formula, symmetry, theory, remark, result, measured
BiN₂F₃, "P2₁/m, monoclinic", HSE06, -, electronic permittivity 2.32; refractive index 1.52; birefringence 0.157; reflectance below the gap 0.043; electronic polarisability 7.67 Å³ per formula unit, -
KYSiS4, P21, r2SCAN, -, electronic permittivity 4.24; ionic permittivity 5.04; refractive index 2.06; birefringence 0.264; reflectance below the gap 0.120; electronic polarisability 21.5 Å³ per formula unit, -
indium metaphosphate (InP₃O₉), "Cc, monoclinic", HSE06, -, electronic permittivity 2.49; refractive index 1.58; birefringence 0.020; reflectance below the gap 0.050; electronic polarisability 13.7 Å³ per formula unit, -
Cu₂GaAlSe₂S₂, "C2, monoclinic", r2SCAN, -, electronic permittivity 7.32; ionic permittivity 2.18; refractive index 2.71; birefringence 0.006; reflectance below the gap 0.212; electronic polarisability 25.9 Å³ per formula unit, -
Ba₂SiSe₃S, "P2₁/m, monoclinic", r2SCAN and r2SCAN+rVV10, -, electronic permittivity 5.01; ionic permittivity 11.3; refractive index 2.24; birefringence 0.052; reflectance below the gap 0.146; electronic polarisability 28.0 Å³ per formula unit, -
Au₃InTiTe₄, "P-43m, cubic", HSE06, -, electronic permittivity 11.4; refractive index 3.38; birefringence 0.000; reflectance below the gap 0.295; electronic polarisability 51.6 Å³ per formula unit, -
delafossite AgAlO2, R-3m, HSE06, -, electronic permittivity 4.89; refractive index 2.21; birefringence 0.090; reflectance below the gap 0.142; electronic polarisability 5.93 Å³ per formula unit, -
manganese metatitanate (MnTiO₃), "Pnma, orthorhombic", r2SCAN+U and HSE06, has imaginary modes, electronic permittivity 5.77; refractive index 2.40; birefringence 0.047; reflectance below the gap 0.170; electronic polarisability 7.58 Å³ per formula unit; highest polar longitudinal frequency 779 cm-1, "MnTiO3 (pyrophanite): refractive index = 2.48 (at 589 nm, anisotropic crystal); MnTiO3 (pyrophanite, R-3): size of the birefringence = 0.27 (at 589 nm)"
GeAsP, "P2₁, monoclinic", r2SCAN and r2SCAN+rVV10, -, electronic permittivity 12.1; ionic permittivity 0.71; refractive index 3.48; birefringence 0.241; reflectance below the gap 0.306; electronic polarisability 12.7 Å³ per formula unit, -
Ca₅(BO₃)₃F, "Cm, monoclinic", r2SCAN, -, electronic permittivity 2.79; ionic permittivity 7.63; refractive index 1.67; birefringence 0.052; reflectance below the gap 0.063; electronic polarisability 20.2 Å³ per formula unit, "size of the birefringence = 0.053 (single crystal, at 589 nm)"
Ag(C₂H₆N₂S)(CN), "P-1, triclinic", HSE06, -, electronic permittivity 3.06; refractive index 1.75; birefringence 0.258; reflectance below the gap 0.074; electronic polarisability 15.1 Å³ per formula unit, -
Ca₄MgTe₅, "R-3m, rhombohedral", r2SCAN and r2SCAN+rVV10, -, electronic permittivity 6.22; ionic permittivity 6.70; refractive index 2.49; birefringence 0.002; reflectance below the gap 0.183; electronic polarisability 46.6 Å³ per formula unit, -
manganese(IV) oxide (MnO₂), "I4/m, tetragonal", HSE06, -, electronic permittivity 6.24; refractive index 2.50; birefringence 0.359; reflectance below the gap 0.183; electronic polarisability 5.13 Å³ per formula unit, "MnO2 (pyrolusite, P42/mnm): refractive index = 2.4 (at 589 nm)"
SrGaAlS₄, "P4/nbm, tetragonal", r2SCAN, -, electronic permittivity 4.52; ionic permittivity 3.94; refractive index 2.13; birefringence 0.174; reflectance below the gap 0.130; electronic polarisability 21.5 Å³ per formula unit, -
Au₂SnS₃, "Cmc2₁, orthorhombic", r2SCAN and r2SCAN+rVV10, -, electronic permittivity 6.61; ionic permittivity 1.81; refractive index 2.57; birefringence 0.365; reflectance below the gap 0.194; electronic polarisability 23.2 Å³ per formula unit, -
dipotassium trithionate (K₂S₃O₆), "Pnma, orthorhombic", r2SCAN, -, electronic permittivity 2.42; ionic permittivity 3.14; refractive index 1.56; birefringence 0.107; reflectance below the gap 0.047; electronic polarisability 14.8 Å³ per formula unit, "refractive index = 1.5641 (K5_1 type, at 589 nm, middle principal value)"